Calculated properties

[r²SCAN+U] Na₂FeTeO₆ (P-31c): unit-cell volume = 235.2 Å³, number of formula units Z = 2, volume per atom = 11.76 Å³
[DFT (PBEsol)] TaVSe₅ (I4mm): unit-cell volume (14 atoms) = 507.9 Å³
[DFT (PBE)] cubic titanium hydride: unit-cell volume (12 atoms) = 86.52 Å³
[PET-OMat-S (machine-learned potential)] Ta₂TeSe₂ (Pm): unit-cell volume = 230.4 Å³, number of atoms in the cell = 10
[DFT (PBEsol)] Mg₃HgF₈ (C2/m): unit-cell volume = 294.2 Å³, number of formula units Z = 2
[DFT (PBEsol)] Ti₅N (C2/c): unit-cell volume (Z = 4) = 350.9 Å³, volume per atom = 14.62 Å³
[r2SCAN meta-GGA] PrMg5Pt3 (Amm2): unit-cell volume (18 atoms) = 357.8 Å³
[WC] NiAgCu₂ (I-4m2): unit-cell volume = 100.3 Å³, number of formula units Z = 2
[r2SCAN meta-GGA] lanthanum trihydride (P6₃/mmc): unit-cell volume (Z = 2) = 98.75 Å³
[r2SCAN meta-GGA] Lu3Ni2 (R-3): unit-cell volume (hexagonal axes) = 921.1 Å³, number of formula units Z = 9
[r²SCAN+rVV10] C4H2B3N3 (R3m): unit-cell volume (hexagonal axes, 36 atoms) = 269.6 Å³
[DFT (PBEsol)] CaVSi (P4/nmm): unit-cell volume (Z = 2) = 118.8 Å³, volume per atom = 19.79 Å³
[r2SCAN meta-GGA] ZrIrZn (Cmcm): unit-cell volume (12 atoms) = 204.5 Å³, volume per atom = 17.04 Å³
[r2SCAN meta-GGA] Y₅Sn₃ (P6₃/mcm): unit-cell volume = 458.6 Å³, number of atoms in the cell = 16
[PET-OMat-S (machine-learned potential)] Pt₄GeSi₃ (R3m): unit-cell volume (hexagonal axes, 24 atoms) = 374.9 Å³
[r²SCAN+rVV10] Cd2As3P (C2): unit-cell volume = 289.6 Å³, number of formula units Z = 2, volume per atom = 24.13 Å³
[DFT (PBE)] Li₄PbSe₂I₂ (P4/mmm): unit-cell volume = 254.8 Å³, number of atoms in the cell = 9
[r2SCAN meta-GGA] FePt₂ (I4₁/amd): unit-cell volume = 346.6 Å³, number of formula units Z = 8
[r2SCAN meta-GGA] LiMgCdGaO₄ (Pc): unit-cell volume (16 atoms) = 197.9 Å³
[DFT (PBEsol)] wurtzite copper(I) chloride: unit-cell volume (4 atoms) = 74.89 Å³
[r²SCAN+rVV10] C₁₈H₁₄N₂S₄ (P2₁/c): unit-cell volume = 826.9 Å³, number of atoms in the cell = 76
[r2SCAN meta-GGA] HfCoZnAl4 (P4/mmm): unit-cell volume (Z = 1) = 108.8 Å³
[r2SCAN meta-GGA] Zr₃V₃N₄ (R32): unit-cell volume (hexagonal axes, Z = 3) = 360.2 Å³
[r2SCAN meta-GGA] PdHf2O5 (P2/m): unit-cell volume (Z = 2) = 201.8 Å³, volume per atom = 12.61 Å³